orthorhombic LaYIn2 (Pmmm, no. 47) / DFT-r2SCAN / mean field temperature 156 K / Curie Weiss temperature 140 K / magnon bandwidth 484 meV
KLiFe2Cl8 (C2/m) / r2SCAN+U+rVV10 / mean field temperature 13 K / Curie Weiss temperature -11 K
Sr2BiFeO5 (Cmc21) / DFT-r2SCAN / mean field temperature 587 K / Curie Weiss temperature -582 K / magnon bandwidth 64 meV / fastest magnon speed 34 km/s
tetragonal Gd2W2O7 (I4_1/a, no. 88) / r2SCAN+U / mean field temperature 139 K / Curie Weiss temperature 5.7 K